Simulation summary

the study of a defect (r²SCAN+rVV10, against HSE06's band edges) run on Cd2SnGeAs4 [I-4], interstitial C finished: E_form (mid-gap Fermi level, growth conditions favoring the defect) = 4.06 eV, midgap interstitial formation energy E_form relative to the elemental phase = 4.06 eV
GW (G0W0@HSE06) run on Rb2ZrCl6 [P-3m1] finished: theoretical smallest valence-to-conduction band gap at the same k-point = 6.640 eV
r²SCAN+U run on AcCoIrO6 [P312] finished: θ_CW = -112 K
r²SCAN+rVV10 run on Y4BiSe3 [Cmmm] finished: reflectance at 450 nm = 27 %, reflectance at 550 nm = 24 %, reflectance at 633 nm = 31 %, reflectance at 650 nm = 32 %
r²SCAN run on Cu6Zn [R-3] finished: Drude plasma frequency in the a direction = 9.3 eV, plasma energy along the c axis = 9.2 eV
r²SCAN run on Ce(IO3)4 [P42/n] finished: r²SCAN bandgap excluding SOC = 1.88 eV
AM05 run on Rb2PdF3Br [Amm2] (remark: doubtful) finished: directionally averaged hole effective mass (harmonic mean) = 2.659 m₀
r²SCAN run on Ba2NF [Fd-3m] finished: Pugh ratio (K/G) = 1.94, speed of sound (longitudinal) = 4.02 km s⁻¹, transverse sound velocity = 2.22 km s⁻¹, Debye-averaged speed of sound = 2.47 km s⁻¹, θ_Debye = 259 K, κ_ph,min = 0.58 W/mK
r²SCAN run on Sc2Pt2Ga3Sn [Cm] finished: scandium 3d occupation number per atom = 1.8, occupied Sc 3d band centre relative to E_F = -2.28 eV, platinum 5d occupation number per atom = 8.9, occupied Pt 5d band centre relative to E_F = -4.16 eV, gallium 4s occupation number per atom = 1.1, occupied Ga 4s band centre relative to E_F = -7.30 eV
HSE run on SrLaHfTaO4N2 [P21] finished: V/N = 13.4 Å³ per atom
a learned potential, on slabs that it relaxed and DFT didn't run on L21 Cu2ZrAl, face: (1 0 0) finished: Wulff-averaged surface energy from slabs optimized by a machine learning interatomic potential without DFT relaxation = 2.11 J/m², percentage area of the dominant form in the equilibrium habit, from slabs optimised with a machine-learned interatomic potential and not DFT = 27 %, equilibrium crystal shape (ECS) flatness (slabs relaxed by ML potential, not DFT) = 1, elongation of the equilibrium crystal shape from slabs relaxed with a machine-learned potential rather than DFT = 1, sphericity of the equilibrium crystal shape from slabs relaxed with a machine-learning potential rather than DFT = 0.99, Wulff area fraction of {100} from slabs relaxed with a machine-learned potential and not with DFT = 8 %
HSE06+SOC run on Ag2CuPTe4 [I-4] finished: undoped a-axis Seebeck coefficient at 300 K = 77 μV K⁻¹, undoped a-axis Seebeck coefficient at 600 K = 12 μV K⁻¹, undoped a-axis Seebeck coefficient at 900 K = 13 μV K⁻¹, Seebeck coefficient along c at zero doping and T = 300 K = 346 μV K⁻¹, Seebeck coefficient along c at zero doping and T = 600 K = 138 μV K⁻¹, Seebeck coefficient along c at zero doping and T = 900 K = 139 μV K⁻¹
r²SCAN run on Fe2GeO5 [Cmcm] finished: mean atomic spin moment of iron including its induced spin density = 4.79 μ_B
r²SCAN+rVV10 run on K3GaS3 [P21/c] finished: vibrational Helmholtz free energy at 50 K = 29 meV/atom, vibrational Helmholtz free energy at 100 K = 24 meV/atom, vibrational Helmholtz free energy at 200 K = 2 meV/atom, vibrational Helmholtz free energy at 298 K = -30 meV/atom, vibrational Helmholtz free energy at 600 K = -174 meV/atom, vibrational Helmholtz free energy at 1000 K = -423 meV/atom
r²SCAN run on Zr6IrN4 [Cmcm] finished: (ρλ)_max (worst transport axis) = 34.2 ×10⁻¹⁶ Ω m²
r²SCAN+rVV10 run on C14H14FNO2 [P-1] finished: EFG tensor eigenvalue V_zz for N = -6.63 ×10²¹ V/m², nitrogen electric field gradient (EFG) asymmetry parameter = 0.33, modulus of the nitrogen nuclear quadrupole coupling e²Qq/h = 3.28 MHz, highest N NQR frequency = 2.73 MHz, EFG tensor eigenvalue V_zz for F = 27.7 ×10²¹ V/m², fluorine electric field gradient (EFG) asymmetry parameter = 0.17
GGA-PBEsol run on Ag2AsPSe2 [P21/m], 1 + 1 superlattice finished: V/N = 23.4 Å³ per atom
r²SCAN run on Sr3AgGa2 [Cmmm] finished: formation energy = -0.34 eV/atom
r²SCAN run on BaSrIn4 [Imm2] finished: barium 5p occupation number per atom = 5.9, occupied Ba 5p band centre relative to E_F = -14.25 eV, indium 5s occupation number per atom = 1.2, occupied In 5s band centre relative to E_F = -5.86 eV, indium 5p occupation number per atom = 2.5, occupied In 5p band centre relative to E_F = -2.48 eV
r²SCAN run on ScPt2Pd [P4/mmm] finished: V/N = 15.7 Å³ per atom
TASK run on tetragonal zirconium oxide, shear strain of +3% between the [100] and [001] directions finished: theoretical bandgap energy = 5.22 eV; vs experimental value: unstrained ZrO2 (tetragonal, P42/nmc): band gap = 5.8 eV
r²SCAN run on Ag2SiS3 [Cmc2_1] finished: upper-bound estimate of the polarization reversal barrier E_b = 150 meV/atom, upper limit on the depth of the polar energy well = 150 meV/atom, upper limit of the intrinsic coercive field = 34.7 MV/cm, energy of the nonpolar reference structure relative to the polar phase = 150 meV/atom
HSE run on Tm2S3 [R-3c], electrons finished: S at carrier concentration 1e+18 cm⁻³ and T = 300 K = -687 μV K⁻¹, S at carrier concentration 1e+19 cm⁻³ and T = 300 K = -489 μV K⁻¹, S at carrier concentration 1e+20 cm⁻³ and T = 300 K = -293 μV K⁻¹, S at carrier concentration 1e+21 cm⁻³ and T = 300 K = -106 μV K⁻¹
r²SCAN run on CaLa3GaSi3 [Pmm2] finished: formation energy = -0.75 eV/atom